{"formula": "tetragonal HfPdCu", "sg": "No. 107", "xc": "G₀W₀@r2SCAN", "lifetime of electrons at 2 eV by G0W0 [fs]": 8.0, "inelastic mean free path of electrons at 2 eV by G0W0 [nm]": 2.6, "inelastic mean free path of electrons at 5 eV by G0W0 [nm]": 0.6, "lifetime of holes at 2 eV by G0W0 [fs]": 10.8, "inelastic mean free path of holes at 2 eV by G0W0 [nm]": 2.5}
{"formula": "orthorhombic Y2ZnS", "sg": "No. 63", "xc": "G₀W₀@r2SCAN", "lifetime of electrons at 2 eV by G0W0 [fs]": 4.3, "inelastic mean free path of electrons at 2 eV by G0W0 [nm]": 2.1, "inelastic mean free path of electrons at 5 eV by G0W0 [nm]": 0.5, "lifetime of holes at 2 eV by G0W0 [fs]": 1.6, "inelastic mean free path of holes at 2 eV by G0W0 [nm]": 0.8}